Crystal & Symmetry & Functional & Unit-cell volume [Å³] & Number of atoms in the cell \\
\hline
Pd6Sb2P & P-62m, no. 189 & r2SCAN & 149.1 & 9 \\